Computed values

When TlBiSnBr6 (P4_2nm, tetragonal) is calculated with r²SCAN+rVV10, the energy above the convex hull is 73 meV/atom, the atomisation energy per atom is 2.71 eV atom⁻¹, the density is 4.95 g cm⁻³ and the ΔEf with SOC is -0.734 eV atom⁻¹.
We ran r²SCAN+rVV10 on K4H3Br (P-3m1) and found that its energy above the convex hull is 54 meV/atom, its atomisation energy per atom is 2.20 eV atom⁻¹ and its density is 1.95 g cm⁻³.